First-principles data

With r2SCAN meta-GGA, we obtain for Zr6Cu5Ga (space group Immm, #71) a formation energy relative to the convex hull of 75 meV/atom, a crystal binding energy relative to isolated atoms of 4.89 eV per atom, an electronic density of states at the Fermi level N(EF) of 0.73 per eV per atom, a band-structure Sommerfeld coefficient γ_band of 20.6 mJ/(mol K²) and a ρ of 7.34 g cm⁻³.

With r2SCAN+rVV10, we obtain for Cu3AlTe4 (space group I-42m, #121) a formation energy relative to the convex hull of 12 meV/atom, a crystal binding energy relative to isolated atoms of 3.49 eV per atom, an electronic density of states at the Fermi level N(EF) of 0.63 per eV per atom, a band-structure Sommerfeld coefficient γ_band of 11.84 mJ/(mol K²), a ρ of 5.86 g cm⁻³ and a DFT+SOC formation energy of -0.218 eV per atom.

Calculations on La2Pt4InAl3 (space group P-4m2, #115) with r2SCAN meta-GGA yield a formation energy relative to the convex hull of 36 meV/atom, a crystal binding energy relative to isolated atoms of 5.50 eV per atom, an electronic density of states at the Fermi level N(EF) of 0.67 per eV per atom, a band-structure Sommerfeld coefficient γ_band of 15.8 mJ/(mol K²), a ρ of 10.26 g cm⁻³ and a DFT+SOC formation energy of -1.103 eV per atom.

With r2SCAN meta-GGA, we obtain for TiNbZn2 (space group P4/mmm, #123) a formation energy relative to the convex hull of 31 meV/atom, a crystal binding energy relative to isolated atoms of 3.71 eV per atom, an electronic density of states at the Fermi level N(EF) of 0.59 per eV per atom, a band-structure Sommerfeld coefficient γ_band of 5.56 mJ/(mol K²) and a ρ of 7.28 g cm⁻³.

With r2SCAN meta-GGA, we obtain for TiV4Mn (space group C2/m, #12) a formation energy relative to the convex hull of 55 meV/atom, a crystal binding energy relative to isolated atoms of 4.46 eV per atom, an electronic density of states at the Fermi level N(EF) of 1.02 per eV per atom, a band-structure Sommerfeld coefficient γ_band of 14.40 mJ/(mol K²) and a ρ of 6.11 g cm⁻³.

With r2SCAN meta-GGA, we obtain for MgAg4Sn (space group Cmmm, #65) a formation energy relative to the convex hull of 34 meV/atom, a crystal binding energy relative to isolated atoms of 2.79 eV per atom, an electronic density of states at the Fermi level N(EF) of 0.26 per eV per atom, a band-structure Sommerfeld coefficient γ_band of 3.66 mJ/(mol K²), a ρ of 8.55 g cm⁻³ and a DFT+SOC formation energy of -0.053 eV per atom.

With r2SCAN meta-GGA, we obtain for Ca2CuIn (space group P4/mmm, #123) a formation energy relative to the convex hull of 102 meV/atom, a crystal binding energy relative to isolated atoms of 2.89 eV per atom, an electronic density of states at the Fermi level N(EF) of 0.63 per eV per atom, a band-structure Sommerfeld coefficient γ_band of 5.92 mJ/(mol K²) and a ρ of 4.28 g cm⁻³.

With r2SCAN meta-GGA, we obtain for MgTiRhZn (space group F-43m, #216) a formation energy relative to the convex hull of 87 meV/atom, a crystal binding energy relative to isolated atoms of 3.77 eV per atom, an electronic density of states at the Fermi level N(EF) of 0.71 per eV per atom, a band-structure Sommerfeld coefficient γ_band of 6.68 mJ/(mol K²) and a ρ of 6.60 g cm⁻³.